Calculated properties

Task: estimate the DFT-r2SCAN result for BaLa₂WO₇ (P2₁/c).
Answer: vibrational entropy at 50 K 25 J/(mol K), vibrational entropy at 100 K 79 J/(mol K), vibrational entropy at 200 K 183 J/(mol K), vibrational entropy at 298 K 264 J/(mol K), vibrational entropy at 600 K 434 J/(mol K) and vibrational entropy at 1000 K 570 J/(mol K)

Task: estimate the r²SCAN+U+rVV10 result for elpasolite Cs₂NaFeCl₆.
Answer: vibrational entropy at 50 K 64 J/(mol K), vibrational entropy at 100 K 162 J/(mol K), vibrational entropy at 200 K 304 J/(mol K), vibrational entropy at 298 K 397 J/(mol K), vibrational entropy at 600 K 567 J/(mol K) and vibrational entropy at 1000 K 694 J/(mol K)

Q: What does r²SCAN+rVV10 give for BCl₃ (P6₃/m)?
A: The vibrational entropy at 50 K is 29.6 J/(mol K), the vibrational entropy at 100 K is 61.6 J/(mol K), the vibrational entropy at 200 K is 104.0 J/(mol K), the vibrational entropy at 298 K is 133.6 J/(mol K), the vibrational entropy at 600 K is 194.0 J/(mol K) and the vibrational entropy at 1000 K is 242.4 J/(mol K).

Task: estimate the DFT-r2SCAN result for MoRu₃ (Pmm2).
Answer: vibrational entropy at 50 K 6.0 J/(mol K), vibrational entropy at 100 K 32.4 J/(mol K), vibrational entropy at 200 K 84.0 J/(mol K), vibrational entropy at 298 K 120.0 J/(mol K), vibrational entropy at 600 K 187.2 J/(mol K) and vibrational entropy at 1000 K 238.0 J/(mol K)

Task: estimate the DFT-r2SCAN result for zircon TbVO₄.
Answer: vibrational entropy at 50 K 7.8 J/(mol K), vibrational entropy at 100 K 31.2 J/(mol K), vibrational entropy at 200 K 80.4 J/(mol K), vibrational entropy at 298 K 120.6 J/(mol K), vibrational entropy at 600 K 208.2 J/(mol K) and vibrational entropy at 1000 K 280.2 J/(mol K)

Task: estimate the DFT-r2SCAN result for HfCo₂Si₂ (I4/mmm).
Answer: vibrational entropy at 50 K 7.5 J/(mol K), vibrational entropy at 100 K 30.5 J/(mol K), vibrational entropy at 200 K 79.0 J/(mol K), vibrational entropy at 298 K 117.5 J/(mol K), vibrational entropy at 600 K 197.0 J/(mol K) and vibrational entropy at 1000 K 259.0 J/(mol K)

Q: What does DFT-r2SCAN give for Ba3Sc2O5S (P4/mmm)?
A: The vibrational entropy at 50 K is 31 J/(mol K), the vibrational entropy at 100 K is 95 J/(mol K), the vibrational entropy at 200 K is 210 J/(mol K), the vibrational entropy at 298 K is 298 J/(mol K), the vibrational entropy at 600 K is 473 J/(mol K) and the vibrational entropy at 1000 K is 609 J/(mol K).

Q: What does DFT-r2SCAN give for MnAlCr4S8 (F-43m)?
A: The vibrational entropy at 50 K is 17 J/(mol K), the vibrational entropy at 100 K is 80 J/(mol K), the vibrational entropy at 200 K is 225 J/(mol K), the vibrational entropy at 298 K is 342 J/(mol K), the vibrational entropy at 600 K is 568 J/(mol K) and the vibrational entropy at 1000 K is 743 J/(mol K).

Task: estimate the DFT-r2SCAN result for MgH2Se2O8 (P21/c).
Answer: vibrational entropy at 50 K 21 J/(mol K), vibrational entropy at 100 K 65 J/(mol K), vibrational entropy at 200 K 153 J/(mol K), vibrational entropy at 298 K 228 J/(mol K), vibrational entropy at 600 K 395 J/(mol K) and vibrational entropy at 1000 K 541 J/(mol K)

Q: What does DFT-r2SCAN give for CuZnSnO₄ (Imma)?
A: The vibrational entropy at 50 K is 7.7 J/(mol K), the vibrational entropy at 100 K is 32.9 J/(mol K), the vibrational entropy at 200 K is 88.9 J/(mol K), the vibrational entropy at 298 K is 137.9 J/(mol K), the vibrational entropy at 600 K is 244.3 J/(mol K) and the vibrational entropy at 1000 K is 329.7 J/(mol K).

Q: What does DFT-r2SCAN give for Ni₁₉Ge₁₂ (C2)?
A: The vibrational entropy at 50 K is 87 J/(mol K), the vibrational entropy at 100 K is 310 J/(mol K), the vibrational entropy at 200 K is 707 J/(mol K), the vibrational entropy at 298 K is 986 J/(mol K), the vibrational entropy at 600 K is 1507 J/(mol K) and the vibrational entropy at 1000 K is 1897 J/(mol K).

Q: What does r²SCAN+U give for Sr₅Mn₃O₁₂F (P6₃/m)?
A: The vibrational entropy at 50 K is 46 J/(mol K), the vibrational entropy at 100 K is 155 J/(mol K), the vibrational entropy at 200 K is 355 J/(mol K), the vibrational entropy at 298 K is 508 J/(mol K), the vibrational entropy at 600 K is 827 J/(mol K) and the vibrational entropy at 1000 K is 1082 J/(mol K).

Q: What does r²SCAN+rVV10 give for CsHoCdTe₃ (Cmcm)?
A: The vibrational entropy at 50 K is 64.8 J/(mol K), the vibrational entropy at 100 K is 142.2 J/(mol K), the vibrational entropy at 200 K is 237.6 J/(mol K), the vibrational entropy at 298 K is 295.8 J/(mol K), the vibrational entropy at 600 K is 399.0 J/(mol K) and the vibrational entropy at 1000 K is 475.2 J/(mol K).

Q: What does DFT-r2SCAN give for La₆O₈Se (R3̄)?
A: The vibrational entropy at 50 K is 44 J/(mol K), the vibrational entropy at 100 K is 132 J/(mol K), the vibrational entropy at 200 K is 297 J/(mol K), the vibrational entropy at 298 K is 420 J/(mol K), the vibrational entropy at 600 K is 664 J/(mol K) and the vibrational entropy at 1000 K is 850 J/(mol K).

Task: estimate the DFT-r2SCAN result for NaAlSi₃O₈ (P1̄).
Answer: vibrational entropy at 50 K 16 J/(mol K), vibrational entropy at 100 K 53 J/(mol K), vibrational entropy at 200 K 135 J/(mol K), vibrational entropy at 298 K 207 J/(mol K), vibrational entropy at 600 K 377 J/(mol K) and vibrational entropy at 1000 K 525 J/(mol K)
In experiments on NaAlSi3O8 (P-1), the standard entropy is 50.2 cal/(mol K) (low albite, 298 K).

Q: What does DFT-r2SCAN give for NaCuMnSe₂ (P3m1)?
A: The vibrational entropy at 50 K is 28.0 J/(mol K), the vibrational entropy at 100 K is 76.5 J/(mol K), the vibrational entropy at 200 K is 148.5 J/(mol K), the vibrational entropy at 298 K is 195.5 J/(mol K), the vibrational entropy at 600 K is 281.0 J/(mol K) and the vibrational entropy at 1000 K is 344.0 J/(mol K).

Q: What does r²SCAN+rVV10 give for V₂P₄S₁₃ (P1̄)?
A: The vibrational entropy at 50 K is 51 J/(mol K), the vibrational entropy at 100 K is 150 J/(mol K), the vibrational entropy at 200 K is 338 J/(mol K), the vibrational entropy at 298 K is 486 J/(mol K), the vibrational entropy at 600 K is 785 J/(mol K) and the vibrational entropy at 1000 K is 1020 J/(mol K).

Task: estimate the DFT-r2SCAN result for Ba₆Mg₁₁F₃₄ (P1̄).
Answer: vibrational entropy at 50 K 92 J/(mol K), vibrational entropy at 100 K 321 J/(mol K), vibrational entropy at 200 K 816 J/(mol K), vibrational entropy at 298 K 1214 J/(mol K), vibrational entropy at 600 K 2020 J/(mol K) and vibrational entropy at 1000 K 2652 J/(mol K)

Q: What does DFT-r2SCAN give for SrAsO3 (P1)?
A: The vibrational entropy at 50 K is 15.5 J/(mol K), the vibrational entropy at 100 K is 42.5 J/(mol K), the vibrational entropy at 200 K is 89.0 J/(mol K), the vibrational entropy at 298 K is 125.0 J/(mol K), the vibrational entropy at 600 K is 200.0 J/(mol K) and the vibrational entropy at 1000 K is 260.5 J/(mol K).

Q: What does DFT-r2SCAN give for Sc4As3S (Cmmm)?
A: The vibrational entropy at 50 K is 12.0 J/(mol K), the vibrational entropy at 100 K is 60.0 J/(mol K), the vibrational entropy at 200 K is 158.4 J/(mol K), the vibrational entropy at 298 K is 229.6 J/(mol K), the vibrational entropy at 600 K is 363.2 J/(mol K) and the vibrational entropy at 1000 K is 464.0 J/(mol K).

Q: What does r²SCAN+rVV10 give for Mn₂SnS₆ (C2/m)?
A: The vibrational entropy at 50 K is 18.0 J/(mol K), the vibrational entropy at 100 K is 61.2 J/(mol K), the vibrational entropy at 200 K is 158.4 J/(mol K), the vibrational entropy at 298 K is 234.0 J/(mol K), the vibrational entropy at 600 K is 380.7 J/(mol K) and the vibrational entropy at 1000 K is 494.1 J/(mol K).

Task: estimate the DFT-r2SCAN result for Na₅AuO₄ (C2/m).
Answer: vibrational entropy at 50 K 16 J/(mol K), vibrational entropy at 100 K 62 J/(mol K), vibrational entropy at 200 K 158 J/(mol K), vibrational entropy at 298 K 236 J/(mol K), vibrational entropy at 600 K 395 J/(mol K) and vibrational entropy at 1000 K 519 J/(mol K)

Task: estimate the DFT-r2SCAN result for BaPdSi₃ (I4mm).
Answer: vibrational entropy at 50 K 14.0 J/(mol K), vibrational entropy at 100 K 49.5 J/(mol K), vibrational entropy at 200 K 113.0 J/(mol K), vibrational entropy at 298 K 157.5 J/(mol K), vibrational entropy at 600 K 241.0 J/(mol K) and vibrational entropy at 1000 K 304.0 J/(mol K)

Q: What does r²SCAN+rVV10 give for CsCuNpS₃ (Cmcm)?
A: The vibrational entropy at 50 K is 31.8 J/(mol K), the vibrational entropy at 100 K is 81.0 J/(mol K), the vibrational entropy at 200 K is 160.2 J/(mol K), the vibrational entropy at 298 K is 214.2 J/(mol K), the vibrational entropy at 600 K is 315.0 J/(mol K) and the vibrational entropy at 1000 K is 390.6 J/(mol K).

Q: What does r²SCAN+rVV10 give for Sr₃P₄ (Fdd2)?
A: The vibrational entropy at 50 K is 21.7 J/(mol K), the vibrational entropy at 100 K is 73.5 J/(mol K), the vibrational entropy at 200 K is 162.4 J/(mol K), the vibrational entropy at 298 K is 224.0 J/(mol K), the vibrational entropy at 600 K is 340.9 J/(mol K) and the vibrational entropy at 1000 K is 429.1 J/(mol K).

Q: What does DFT-r2SCAN give for CuAlSeS (Cc)?
A: The vibrational entropy at 50 K is 13.2 J/(mol K), the vibrational entropy at 100 K is 39.6 J/(mol K), the vibrational entropy at 200 K is 85.6 J/(mol K), the vibrational entropy at 298 K is 119.2 J/(mol K), the vibrational entropy at 600 K is 184.8 J/(mol K) and the vibrational entropy at 1000 K is 234.8 J/(mol K).

Task: estimate the r²SCAN+rVV10 result for K₅AuO₂Te (P4/mmm).
Answer: vibrational entropy at 50 K 55.8 J/(mol K), vibrational entropy at 100 K 144.0 J/(mol K), vibrational entropy at 200 K 267.3 J/(mol K), vibrational entropy at 298 K 348.3 J/(mol K), vibrational entropy at 600 K 499.5 J/(mol K) and vibrational entropy at 1000 K 612.0 J/(mol K)

Q: What does r²SCAN+rVV10 give for LaRhTe (F4̄3m)?
A: The vibrational entropy at 50 K is 21.3 J/(mol K), the vibrational entropy at 100 K is 56.1 J/(mol K), the vibrational entropy at 200 K is 102.6 J/(mol K), the vibrational entropy at 298 K is 131.4 J/(mol K), the vibrational entropy at 600 K is 183.0 J/(mol K) and the vibrational entropy at 1000 K is 221.1 J/(mol K).

Q: What does r²SCAN+rVV10 give for NaH6TeO6F (R3)?
A: The vibrational entropy at 50 K is 15 J/(mol K), the vibrational entropy at 100 K is 54 J/(mol K), the vibrational entropy at 200 K is 132 J/(mol K), the vibrational entropy at 298 K is 202 J/(mol K), the vibrational entropy at 600 K is 368 J/(mol K) and the vibrational entropy at 1000 K is 519 J/(mol K).

Task: estimate the r²SCAN+rVV10 result for lizardite Mg₃Si₂O₅(OH)₄ (P6₃cm).
Answer: vibrational entropy at 50 K 7 J/(mol K), vibrational entropy at 100 K 34 J/(mol K), vibrational entropy at 200 K 122 J/(mol K), vibrational entropy at 298 K 214 J/(mol K), vibrational entropy at 600 K 439 J/(mol K) and vibrational entropy at 1000 K 635 J/(mol K)
When Mg3Si2O5(OH)4 (antigorite) is measured, the standard entropy is 222.5 J/(mol K) (298 K).

Q: What does r²SCAN+rVV10 give for CaZn(TeO3)2 (C2/c)?
A: The vibrational entropy at 50 K is 31 J/(mol K), the vibrational entropy at 100 K is 85 J/(mol K), the vibrational entropy at 200 K is 179 J/(mol K), the vibrational entropy at 298 K is 252 J/(mol K), the vibrational entropy at 600 K is 404 J/(mol K) and the vibrational entropy at 1000 K is 525 J/(mol K).

Task: estimate the DFT-r2SCAN result for Ba₂Ti₄O₉F₂ (C2/m).
Answer: vibrational entropy at 50 K 22 J/(mol K), vibrational entropy at 100 K 83 J/(mol K), vibrational entropy at 200 K 224 J/(mol K), vibrational entropy at 298 K 345 J/(mol K), vibrational entropy at 600 K 604 J/(mol K) and vibrational entropy at 1000 K 811 J/(mol K)